{"compound": "In2PO2N", "space_group": "Cmc21", "method": "r2SCAN", "total spin moment [μB per formula unit]": 0.00}